Simulation summary

GaGe5 (space group No. 187) by r2SCAN+SOC => volume of the conventional unit cell (6 atoms) 111.5 Å³
PtV2O6 (space group C2/c) by r2SCAN+U => volume of the conventional unit cell 496.4 Å³, number of formula units Z 4, volume per atom 13.79 Å³
Ta2Pd (space group I4/mcm) by rVV10 => volume of the conventional unit cell (Z = 4) 215.6 Å³, volume per atom 17.97 Å³
CdAuGe8 (space group No. 65) by PBE => volume of the conventional unit cell (Z = 2) 435.6 Å³
In2IrSr (space group No. 63) by PBEsol => volume of the conventional unit cell 375.6 Å³, number of atoms in the cell 16, volume per atom 23.47 Å³
SnRh6Hf (space group No. 123) by r2SCAN => volume of the conventional unit cell 120.6 Å³, number of formula units Z 1
CsBrF2 (space group No. 166) by r2SCAN => volume of the conventional unit cell (hexagonal axes, 12 atoms) 371.5 Å³
AuPS2 (space group No. 6) by rev-vdW-DF2 => volume of the conventional unit cell 87.67 Å³, number of atoms in the cell 4
Y12MgNi6 (space group Im-3) by r2SCAN => volume of the conventional unit cell 935.6 Å³, number of atoms in the cell 38
potassium tetrabromoplatinate (space group No. 123) by r2SCAN => volume of the conventional unit cell (Z = 1) 238.2 Å³
AlCr8 (space group No. 139) by PBEsol => volume of the conventional unit cell (Z = 2) 205.7 Å³
Zn2HgSe3 (space group No. 9) by LDA => volume of the conventional unit cell 583.2 Å³, number of atoms in the cell 24
MgZnO2 (space group P4/mmm) by HSE06 => volume of the conventional unit cell (4 atoms) 38.12 Å³, volume per atom 9.530 Å³
Ni3Ca2As (space group No. 166) by PET-OMat-S (machine-learned potential) => volume of the conventional unit cell (hexagonal axes, 18 atoms) 290.3 Å³
Ta2VFe (space group Pm-3m) by r2SCAN => volume of the conventional unit cell (16 atoms) 235.8 Å³
inverse spinel ferrosoferric oxide by PBEsol, at 300 K with vibrations, on the crystal relaxed again in that => volume of the conventional unit cell (56 atoms) 569.0 Å³
tungsten by LAK => volume of the conventional unit cell (2 atoms) 32.99 Å³
Cs2NaBiBr6 (space group Fm-3m) by r2SCAN+rVV10 => volume of the conventional unit cell (40 atoms) 1456 Å³
PtLa (space group No. 141) by r2SCAN => volume of the conventional unit cell (Z = 8) 406.1 Å³
Ir4SbAs3Se4 (space group No. 146) by N12 => volume of the conventional unit cell (hexagonal axes, Z = 3) 642.6 Å³
Al2Co4Si3Ge (space group No. 8) by r2SCAN => volume of the conventional unit cell (20 atoms) 246.0 Å³
AlZn2Pt5 (space group No. 55) by r2SCAN => volume of the conventional unit cell 232.2 Å³, number of atoms in the cell 16
Co3Fe (space group No. 221) by EAM (force field) => volume of the conventional unit cell 45.07 Å³, number of atoms in the cell 4
Cs2Co2ZnO4 (space group C2/c) by PBE+U => volume of the conventional unit cell (Z = 4) 622.8 Å³